According to r2SCAN+rVV10, NdPSe4 (P-1) has a shortest P–Se distance of 2.16 Å and a shortest Nd–Se distance of 2.94 Å.